Simulation summary

* potassium metagallate (P-3m1): MGGAC (remark: doubtful) hole conductivity effective mass (directional harmonic mean) 1.355 m_0
* AuRb2As (Cmcm): LDA hole conductivity effective mass (directional harmonic mean) 1.170 m_0, isotropic shear modulus μ (Hill approximation) 11.93 GPa, Hill-averaged Young's modulus 31.36 GPa, Poisson's ratio (Hill) 0.314, longitudinal sound velocity v_l (polycrystalline) 2.665 km/s
* HgLi2SiS2Se2 (Fmm2): r2SCAN (remark: doubtful) hole conductivity effective mass (directional harmonic mean) 1.027 m_0
* AuCs2I (P4/mmm): r2SCAN hole conductivity effective mass (directional harmonic mean) 0.557 m_0
* GaB3N4 (Imm2), at 8 GPa: r2SCAN+D4 hole conductivity effective mass (directional harmonic mean) 0.761 m_0
* ZnTe (R-3m), sheet, 1 layer: mTASK hole conductivity effective mass (directional harmonic mean) 0.265 m_0
* scheelite-type YVO4 (I41/a), -3% uniaxial strain along [001]: r2SCAN (remark: doubtful) hole conductivity effective mass (directional harmonic mean) 2.221 m_0
* ZnBeSi2As4 (P1): r2SCAN hole conductivity effective mass (directional harmonic mean) 0.244 m_0, E − E(I-4 ordering) -0.945 meV per atom
* NbTa2SbO10 (Pm), +1.5% biaxial strain in the (010) plane: PBEsol (remark: doubtful) hole conductivity effective mass (directional harmonic mean) 5.007 m_0
* LuLiO2 (I41/amd): r2SCAN hole conductivity effective mass (directional harmonic mean) 0.942 m_0
* Cu3Mg2SbO6 (R-3c): PBEsol (remark: doubtful) hole conductivity effective mass (directional harmonic mean) 5.255 m_0